Simulation summary

## tetragonal Sn8RuMn3 in P422
DFT-PBEsol results
excess enthalpy over a mechanical mixture of I4/mcm MnSn2 and I4/mcm RuSn2: -11.66 meV atom⁻¹
ν_VRH: 0.222
longitudinal acoustic velocity (polycrystalline average): 4.594 km/s
vt (polycrystal): 2.745 km/s
ΘD (elastic): 339.2 K